First-principles data

Compound  Symmetry  Theory  Bulk modulus [GPa]  experimental value
Na5In2Ga3O10  C2/m  r2SCAN  122  -
hexagonal La₅Pb₃Se  P6₃/mcm  r2SCAN  53  -
hexagonal Ti₃AlC₂  P6₃/mmc  r2SCAN  168  bulk modulus = 156 GPa (MAX phase)
rhombohedral LaInSeTe  R3m  BLYP  18  -